HSE06 with spin–orbit coupling gives n-type carriers in CdTe2Zn (P-4m2) a Seebeck coefficient at 900 K (doping 1e+18 per cm³) of -362 μV/K, a Seebeck coefficient at 900 K (doping 1e+19 per cm³) of -180 μV/K and a Seebeck coefficient at 900 K (doping 1e+20 per cm³) of -78 μV/K.
HSE06 with spin–orbit coupling gives valence-band holes in As2CaGa2 (R-3m) a Seebeck coefficient at 900 K (doping 1e+18 per cm³) of 78 μV/K, a Seebeck coefficient at 900 K (doping 1e+19 per cm³) of 209 μV/K and a Seebeck coefficient at 900 K (doping 1e+20 per cm³) of 95 μV/K.
r2SCAN with spin–orbit coupling gives n-type carriers in LaOPZn (P4/nmm) (remark: The undoped crystal's own electrons and holes change the coefficient by 10 μV/K or more up to 10¹⁸ per cm³ at 900 K, and the second set's often at heavier doping and lower temperature too. Those values hang on the gap, and on giving electrons and holes the same relaxation time. r2SCAN usually makes a gap too narrow. HSE06 gives these bands a gap of 1.40 eV) a Seebeck coefficient at 900 K (doping 1e+18 per cm³) of -461 μV/K, a Seebeck coefficient at 900 K (doping 1e+19 per cm³) of -311 μV/K and a Seebeck coefficient at 900 K (doping 1e+20 per cm³) of -136 μV/K.
r2SCAN with spin–orbit coupling predicts that n-type carriers in Ag2Se3Si (Cc) has a Seebeck coefficient at 900 K (doping 1e+18 per cm³) of -451 μV/K, a Seebeck coefficient at 900 K (doping 1e+19 per cm³) of -258 μV/K and a Seebeck coefficient at 900 K (doping 1e+20 per cm³) of -104 μV/K.
HSE06 with spin–orbit coupling gives holes in C8H4N4O2Pb (C2221) (remark: The holes are so heavy that they may hop rather than move in bands, which the calculation assumes) a Seebeck coefficient at 900 K (doping 1e+18 per cm³) of 823 μV/K, a Seebeck coefficient at 900 K (doping 1e+19 per cm³) of 625 μV/K, a Seebeck coefficient at 900 K (doping 1e+20 per cm³) of 427 μV/K and a Seebeck coefficient at 900 K (doping 1e+21 per cm³) of 233 μV/K.
r2SCAN with spin–orbit coupling predicts that n-type carriers in Cu2HgSSe3Sn (Cm) (remark: The undoped crystal's own electrons and holes change the coefficient by 10 μV/K or more up to 10¹⁸ per cm³ at 300 K, up to 10¹⁹ at 600 K and up to 10²⁰ at 900 K, and the second set's often at heavier doping and lower temperature too. Those values hang on the gap, and on giving electrons and holes the same relaxation time. r2SCAN can close a real gap. HSE06 gives these bands a gap of 0.40 eV) has a Seebeck coefficient at 900 K (doping 1e+18 per cm³) of -66 μV/K, a Seebeck coefficient at 900 K (doping 1e+19 per cm³) of -83 μV/K and a Seebeck coefficient at 900 K (doping 1e+20 per cm³) of -128 μV/K.
HSE06 with spin–orbit coupling predicts that n-type carriers in potassium beryllium phosphate (Pna2_1) has a Seebeck coefficient at 900 K (doping 1e+18 per cm³) of -559 μV/K, a Seebeck coefficient at 900 K (doping 1e+19 per cm³) of -362 μV/K and a Seebeck coefficient at 900 K (doping 1e+20 per cm³) of -176 μV/K.
HSE06 with spin–orbit coupling predicts that valence-band holes in sulvanite-type Cu3NbTe4 has a Seebeck coefficient at 900 K (doping 1e+18 per cm³) of 614 μV/K, a Seebeck coefficient at 900 K (doping 1e+19 per cm³) of 418 μV/K, a Seebeck coefficient at 900 K (doping 1e+20 per cm³) of 231 μV/K and a Seebeck coefficient at 900 K (doping 1e+21 per cm³) of 95 μV/K.
HSE06 with spin–orbit coupling gives valence-band holes in KLiPO3F·H2O (P2_1/c) (remark: The holes are so heavy that they may hop rather than move in bands, which the calculation assumes) a Seebeck coefficient at 900 K (doping 1e+18 per cm³) of 819 μV/K, a Seebeck coefficient at 900 K (doping 1e+19 per cm³) of 621 μV/K, a Seebeck coefficient at 900 K (doping 1e+20 per cm³) of 422 μV/K and a Seebeck coefficient at 900 K (doping 1e+21 per cm³) of 221 μV/K.
r2SCAN with spin–orbit coupling predicts that n-type carriers in rhombohedral dibismuth triselenide (remark: The undoped crystal's own electrons and holes change the coefficient by 10 μV/K or more up to 10¹⁸ per cm³ at 300 K, up to 10¹⁹ at 600 K and up to 10¹⁹ at 900 K, and the second set's often at heavier doping and lower temperature too. Those values hang on the gap, and on giving electrons and holes the same relaxation time. r2SCAN usually makes a gap too narrow. HSE06 gives these bands a gap of 0.09 eV) has a Seebeck coefficient at 900 K (doping 1e+20 per cm³) of -117 μV/K.
HSE06 with spin–orbit coupling predicts that n-type carriers in AlCoRuTi (F-43m) has a Seebeck coefficient at 900 K (doping 1e+19 per cm³) of -490 μV/K, a Seebeck coefficient at 900 K (doping 1e+20 per cm³) of -377 μV/K and a Seebeck coefficient at 900 K (doping 1e+21 per cm³) of -184 μV/K.
HSE06 with spin–orbit coupling predicts that valence-band holes in lithium monosilicide (I4_1/a) has a Seebeck coefficient at 900 K (doping 1e+18 per cm³) of -30 μV/K, a Seebeck coefficient at 900 K (doping 1e+19 per cm³) of 38 μV/K, a Seebeck coefficient at 900 K (doping 1e+20 per cm³) of 221 μV/K and a Seebeck coefficient at 900 K (doping 1e+21 per cm³) of 106 μV/K.
HSE06 with spin–orbit coupling predicts that electrons in C4H18Cl6Hg3N2O2S2 (P-1) has a Seebeck coefficient at 900 K (doping 1e+18 per cm³) of -654 μV/K, a Seebeck coefficient at 900 K (doping 1e+19 per cm³) of -456 μV/K, a Seebeck coefficient at 900 K (doping 1e+20 per cm³) of -259 μV/K and a Seebeck coefficient at 900 K (doping 1e+21 per cm³) of -68 μV/K.